Computed values

Task: estimate the r2SCAN meta-GGA result for AsCuO₄Pb in P1̄, No. 2.
Answer: calculated volume deformation potential of the minimum direct band gap -2.03 eV and bulk modulus under hydrostatic loading 24.1 GPa

Q: What does r2SCAN meta-GGA give for AuCrSe₂ in R3̄m, No. 166?
A: The calculated volume deformation potential of the minimum direct band gap is 4.83 eV, the log-log slope of magnetic moment versus volume is 0.57 and the bulk modulus under hydrostatic loading is 60.4 GPa.